Simulation summary

With r²SCAN+D3(BJ), we obtain for ZrPtS4 (#8) a mean Pt-site bond distance (CN = 6) of 2.457 angstrom.